Calculations on K$_{2}$RhF$_{6}$ (No. 164) with DFT (r2SCAN) (remark: other calculations of this phase find no net moment) yield a net magnetic moment of 1.00 μB/formula unit.
Calculations on Pt3Ir2Co (Cmmm) with DFT-PBEsol (remark: another spin order may be lower) yield a total spin moment of 2.42 μB/formula unit.
Calculations on Fe2Co3Ge (P-3m1) with DFT (r2SCAN) yield a total spin moment of 10.99 μB per formula unit.
With PBE+U, we obtain for CaCoCrO$_{4}$ (No. 62) a magnetic moment of 0.00 μB/formula unit.
With DFT (r2SCAN), we obtain for Pb2MgF6 (Fmm2) a total magnetic moment of 0.00 μB/formula unit.
With PW91, we obtain for Sr$_{2}$FePtO$_{6}$ (No. 123) (remark: another spin order may be lower) a magnetic moment of 4.71 μB/formula unit.
Calculations on FeCoPdRu (No. 47) with DFT-PBEsol (remark: another spin order may be lower) yield a total spin moment per formula unit of 3.97 μB.
Calculations on LaIr2B2 (I4/mmm) with DFT (r2SCAN) yield a total spin moment per formula unit of 0.00 μB.
Calculations on LiGa3 (P42/mnm) with DFT-PBEsol yield a magnetic moment of 0.00 μB/formula unit.
Calculations on trigonal WMo2ReS8 (P3m1) with optB88-vdW yield a magnetic moment per formula unit of 0.29 μB.
With DFT (r2SCAN), we obtain for MnFeB (No. 62) a magnetic moment of 4.6 μB per formula unit.
With DFT (r2SCAN), we obtain for K$_{5}$BiWO$_{4}$ (No. 166) a net moment of 0.00 μB/formula unit.